Computed values

Y2SiCl2 in R-3m / r2SCAN / E_g (r2SCAN, no SOC) 0.13 eV